DFT results

We ran PBEsol on Ag7In2Sn (Cm) and found that its cell volume (Z = 2) is 365.6 Å³.

When GdNbO4 (C2/c) is calculated with PBEsol, the unit-cell volume (24 atoms) is 298.3 Å³.

When Ca6TiO8 (Fm-3m) is calculated with HSE06, the volume of the conventional unit cell is 835.8 Å³ and the number of atoms in the cell is 60.

When Li2Si2O5 (Pbcn) is calculated with r2SCAN, the unit-cell volume is 396.7 Å³ and the number of formula units Z is 4.

We ran r2SCAN+D3(BJ) on Se2Te (C2) and found that its unit cell volume (6 atoms) is 173.3 Å³.

When LuOF (R-3m) is calculated with SevenNet-0 (machine-learned potential), the volume of the unit cell (hexagonal axes, Z = 6) is 223.8 Å³ and the volume per atom is 12.43 Å³.

When Rb2AuCl (R3m) is calculated with HSE06, the volume of the conventional unit cell (hexagonal axes) is 488.6 Å³, the number of atoms in the cell is 12 and the volume per atom is 40.72 Å³.

We ran rev-vdW-DF2 on ZnCl2 (R-3m) and found that its unit-cell volume (hexagonal axes, Z = 3) is 190.4 Å³ and its volume per atom is 21.16 Å³.

When LiMgPtP (F-43m) is calculated with r2SCAN, the volume of the unit cell is 227.3 Å³, the number of atoms in the cell is 16 and the volume per atom is 14.20 Å³.

We ran r2SCAN on VTaC2 (P4/mmm) and found that its cell volume is 40.69 Å³ and its number of formula units Z is 1.

When Y2SnN (P6_3/mmc) is calculated with r2SCAN, the conventional cell volume is 166.4 Å³ and the number of formula units Z is 2.

We ran PBEsol on Li3As (P6_3/mmc) and found that its unit cell volume is 125.5 Å³ and its number of formula units Z is 2.

We ran rev-vdW-DF2 on In2GaN3 (I4/mmm) and found that its volume of the conventional unit cell (12 atoms) is 145.6 Å³.

When KCuMn2F6 (R32) is calculated with r2SCAN, the volume of the conventional unit cell (hexagonal axes) is 405.0 Å³ and the number of atoms in the cell is 30.

When zinc-blende PbSe is calculated with RPBE, the conventional cell volume (8 atoms) is 341.5 Å³.

We ran r2SCAN on LiMn2Ti3O8 (C2/m) and found that its volume of the unit cell (Z = 2) is 316.4 Å³.

When Au6ZnSn2 (Cmmm) is calculated with r2SCAN, the volume of the unit cell (Z = 2) is 360.4 Å³.

We ran PBEsol on MgCd2Te2S (Imm2) (remark: doubtful: it relaxed to a cell whose proportions differ from the given one's by over 8%) and found that its unit cell volume is 361.1 Å³, its number of formula units Z is 2 and its volume per atom is 30.09 Å³.

When Cd3HgSe4 (Pmn21) is calculated with LDA, the conventional cell volume is 443.1 Å³ and the number of formula units Z is 2.

We ran PET-MAD-S 1.6+D3(BJ) (machine-learned potential) on Al3GaS4F4 (P3m1) and found that its volume of the unit cell is 226.0 Å³ and its number of atoms in the cell is 12.

When Ba2CuO2F (R-3m) is calculated with PBEsol, the cell volume V (hexagonal axes, 18 atoms) is 379.0 Å³ and the volume per atom is 21.05 Å³.

When Ti3RuAl3Sn2 (P-62m) is calculated with r2SCAN, the cell volume V is 160.6 Å³ and the number of formula units Z is 1.

We ran revTPSS on zinc-blende AlN and found that its volume of the conventional unit cell (8 atoms) is 84.24 Å³.

When Zr8Al4C11 (P63/mmc) is calculated with r2SCAN, the volume of the conventional unit cell is 570.9 Å³ and the number of atoms in the cell is 46.